First-principles data

Crystal & Space group & Theory & Co NQCC (absolute value) [MHz] & Co NQR frequency ν_NQR (highest line) [MHz] \\
\hline
ZnCoAs2O7 & P21/c & r2SCAN+U & 86.2 & 17.6 \\